- Rh2P(111) [Fm-3m] deposited on Fe(111) [Im-3m]: r2SCAN+rVV10 work of separation 4.88 J/m², shortest distance across 2.55 Å, contact potential 0.943 eV
- Ni(111) [Fm-3m] deposited on InGaSb2(100) [P-4m2] [zincblende (110)]: r2SCAN+rVV10 (remark: this method failed a lab check: work of separation) work of separation 2.00 J/m²
- ZnSnP2(110) [I-42d] deposited on Si3N4(10-10) [P63/m]: r2SCAN+rVV10 work of separation 1.72 J/m², shortest distance across 1.69 Å, interface dipole -0.411 eV
- R-3 Pd20Te7(11-20) on P-421m BaSe3(100): r2SCAN+rVV10 (remark: this method failed a lab check: work of separation) work of separation 1.15 J/m²
- P-6m2 LiPd(10-10) on Fm-3m PrH2(111): r2SCAN+rVV10 work of separation 2.19 J/m², shortest distance across 1.74 Å, contact potential 1.65 eV
- NdBO3(011) [Pnma] deposited on ScAl3N4(010) [Cm] [wurtzite (11-20)]: r2SCAN+rVV10 work of separation 1.14 J/m², shortest distance across 1.87 Å, interface dipole -1.15 eV
- SrGd2O4(001) [Pnma] deposited on Gd2Ti2O7(110) [Fd-3m]: r2SCAN+rVV10 work of separation 1.29 J/m², shortest distance across 1.87 Å, interface dipole -0.43 eV
- NdSF(001) [P4/nmm] deposited on CaS(100) [Fm-3m], lattice match 2: r2SCAN+rVV10 work of separation 0.333 J/m², shortest distance across 3.17 Å, interface dipole 0.247 eV